DFT-PBEsol predicts that CrWSi4 [F222, no. 22] (remark: doubtful: the cell and its end members may not have kept one structure) has an E_mix (ref. CrSi2 and WSi2, both Fddd) of 28.70 meV atom⁻¹.